Computed values

Na1 S7 Si1 Sm3 (space group P6$_{3}$); HSE06 (remark: 4f levels left out); calculated direct band gap 3.09 eV